Simulation summary

Formula & Space group & System & Theory & Remark & Result \\
\hline
La$_2$AgP$_2$O & No. 12 & holes & r2SCAN + SOC & The undoped crystal's own electrons and holes change the coefficient by 10 μV/K or more up to 10¹⁹ per cm³ at 600 K and up to 10²⁰ at 900 K, and the second set's often at heavier doping and lower temperature too. Those values hang on the gap, and on giving electrons and holes the same relaxation time. r2SCAN usually makes a gap too narrow. HSE06 gives these bands a gap of 0.57 eV & thermopower S with 1e+18 carriers/cm³ at room temperature 484 μV K⁻¹; thermopower S with 1e+19 carriers/cm³ at room temperature 290 μV K⁻¹; thermopower S with 1e+20 carriers/cm³ at room temperature 113 μV K⁻¹; thermopower S with 1e+21 carriers/cm³ at room temperature 22 μV K⁻¹ \\
In$_3$AsS$_3$ & No. 8 & n-type conduction & HSE06 + SOC & - & thermopower S with 1e+18 carriers/cm³ at room temperature -258 μV K⁻¹; thermopower S with 1e+19 carriers/cm³ at room temperature -98 μV K⁻¹; thermopower S with 1e+20 carriers/cm³ at room temperature -26 μV K⁻¹ \\